Simulation summary

wurtzite HgSe | rVV10 | unit cell volume (Z = 2) 124.4 Å³ | volume per atom 31.09 Å³
InCo₂Y₂ (C2/c, no. 15) | DFT-r2SCAN | unit cell volume (20 atoms) 407.2 Å³
Ga₄ZnCu (I4/mcm, no. 140) | DFT-r2SCAN | volume of the unit cell (24 atoms) 383.5 Å³
InB₄NAs₄ (R3m, no. 160) | GFN1-xTB (tight binding) | unit cell volume (hexagonal axes) 402.6 Å³ | number of atoms in the cell 30
InGaO3 (R3c) | DFT-PBEsol | volume of the unit cell (hexagonal axes) 331.8 Å³ | number of formula units Z 6
LiLaO₂ (P3m1, no. 156) | SevenNet-0 (machine-learned potential) | volume of the conventional unit cell (4 atoms) 67.55 Å³
In₂CoIr (P4/mmm, no. 123) | DFT-r2SCAN | unit cell volume 64.26 Å³ | number of atoms in the cell 4
Sn₃Ge₃N₈ (R3, no. 146) | DFT-PBEsol | unit cell volume (hexagonal axes, 42 atoms) 547.2 Å³
CrW3C2N2 (P3m1) | HISS+SOC | conventional cell volume 75.76 Å³ | number of formula units Z 1
ZnRh₂Si (Fm3̄m, no. 225) | DFT-r2SCAN | cell volume V (Z = 4) 204.6 Å³
ZrHf₅S₃ (R3, no. 146) | DFT-HSE06 | unit-cell volume (hexagonal axes) 524.5 Å³ | number of atoms in the cell 27
Sc₄Ge₂C (I4/mmm, no. 139) | DFT-PBEsol | cell volume (Z = 2) 259.0 Å³ | volume per atom 18.50 Å³
PbSrBa₂Se₄ (P2/m, no. 10) | vdW-DF-cx | unit cell volume 259.9 Å³ | number of formula units Z 1
cinnabar CdTe (P3121) | PET-MAD-S 1.6 (machine-learned potential) | volume of the unit cell 188.2 Å³ | number of atoms in the cell 6
VScLa₂S₆ (P2₁/c, no. 14) | DFT-r2SCAN | conventional cell volume (20 atoms) 437.2 Å³ | volume per atom 21.86 Å³
IrAg7 (Fm-3m) | DFT-r2SCAN | volume of the unit cell (32 atoms) 535.4 Å³ | volume per atom 16.73 Å³